{"compound": "Te-for-N substitution at the Pt/GaN interface, Pt(311) on GaN(10-10)", "system": "areal density 2.02 × 10¹⁴ cm⁻²", "method": "HSE06 hybrid DFT", "remark": "a lone dopant may differ; an idealized interface; the same calculation in r2SCAN failed its lab check on Si and Ge", "electron barrier height [eV]": 1.60, "Φ_Bp [eV]": 1.59}
{"compound": "amorphous Sc0.5Si0.5O1.07N0.46 on GaN", "method": "r2SCAN with hybrid band edges", "remark": "a learned potential made the glass; this method failed a lab check: barrier for electrons", "conduction-edge offset (Sc0.5Si0.5O1.07N0.46 minus GaN) [eV]": 2.386}
{"compound": "fcc Cu (110) contact to cubic SrZrO3 (110), coincidence cell 2", "method": "r2SCAN+rVV10 with HSE06 band edges", "remark": "this method failed a lab check: a barrier's change between two metals on one substrate", "barrier height Φ_Bn [eV]": 1.12, "barrier height Φ_Bp [eV]": 3.73}
{"compound": "Mo3Si on c-BN(001)", "method": "r2SCAN with HSE06 band edges", "remark": "this method failed its lab check", "barrier height Φ_Bn [eV]": 3.61, "barrier height Φ_Bp [eV]": 2.17}
{"compound": "hexagonal Hf (0001) contact to tetragonal SrWO4 (001), coincidence cell 2", "method": "r2SCAN+rVV10 with HSE06 band edges", "remark": "this method failed a lab check: a barrier's change between two metals on one substrate", "barrier height Φ_Bn [eV]": 0.761, "barrier height Φ_Bp [eV]": 5.19}
{"compound": "tetragonal Nb5Se4 (100) contact to cubic ZnSe (110)", "method": "r2SCAN+rVV10 with HSE06 band edges", "remark": "this method failed a lab check: a barrier's change between two metals on one substrate", "barrier height Φ_Bn [eV]": 0.464, "barrier height Φ_Bp [eV]": 1.88}
{"compound": "bcc Nb (100) contact to orthorhombic antiperovskite Sr3SiO (010)", "method": "r2SCAN+rVV10 with HSE06 band edges", "remark": "this method failed a lab check: a barrier's change between two metals on one substrate", "barrier height Φ_Bn [eV]": 0.58, "barrier height Φ_Bp [eV]": 0.11}
{"compound": "Y3Si5 on a GaP (001) substrate", "method": "r2SCAN with HSE06 band edges", "remark": "this method failed a lab check: a barrier's change between two contacts on one III–V crystal; this method failed a lab check: a barrier's change between two nitrides or other such compounds on Si or Ge", "barrier height Φ_Bn [eV]": 1.05, "barrier height Φ_Bp [eV]": 1.19}
{"compound": "Ni(111) on Hf-ended SrHfO3(010) (orthorhombic perovskite structure)", "method": "r2SCAN+rVV10 with HSE06 band edges", "barrier height Φ_Bn [eV]": 2.74}
{"compound": "VIr on an AlN (0001) substrate", "method": "r2SCAN with HSE06 band edges", "remark": "this method failed its lab check", "barrier height Φ_Bn [eV]": 3.27, "barrier height Φ_Bp [eV]": 2.34}
{"compound": "Im-3m Na(110) on R-3m RbDyO2(0001)", "method": "r2SCAN+rVV10 with HSE06 band edges", "remark": "this method failed a lab check: a barrier's change between two metals on one substrate; 4f levels left out", "barrier height Φ_Bn [eV]": 4.29, "barrier height Φ_Bp [eV]": 0.742}
{"compound": "tetragonal FeNi (001) contact to hexagonal MoTe2 (0001)", "method": "r2SCAN+rVV10 with HSE06 band edges", "remark": "this method failed a lab check: a barrier's change between two metals on one substrate", "barrier height Φ_Bn [eV]": 0.40, "barrier height Φ_Bp [eV]": 0.81}
{"compound": "ErAs(001)//GaAs(001) interface (As-terminated), Zn_Ga substitutional", "system": "areal density 1.56 × 10¹⁴ cm⁻²", "method": "r2SCAN meta-GGA", "remark": "the Fermi level reaches a band edge; an idealized interface; this method failed its lab check on Si and Ge", "electron barrier height [eV]": 0.97, "Φ_Bp [eV]": -0.01}
{"compound": "hexagonal V2AlC (0001) contact to PbFCl-type LaSF (001)", "method": "r2SCAN+rVV10 with HSE06 band edges", "remark": "this method failed a lab check: a barrier's change between two metals on one substrate", "barrier height Φ_Bn [eV]": -0.14, "barrier height Φ_Bp [eV]": 2.50}
{"compound": "CeO2 (111) (fluorite structure) covered by In (101)", "method": "r2SCAN+rVV10 with HSE06 band edges", "barrier height Φ_Bn [eV]": 0.81}
{"compound": "Rh on a c-BN (001) substrate", "method": "r2SCAN with HSE06 band edges", "remark": "this method failed its lab check", "barrier height Φ_Bn [eV]": 3.67, "barrier height Φ_Bp [eV]": 2.11}